Computed values

Task: estimate the DFT-LDA result for BaSr₂Zn₃O₆ (No. 5).
Answer: cell volume V 357.7 Å³ and number of formula units Z 2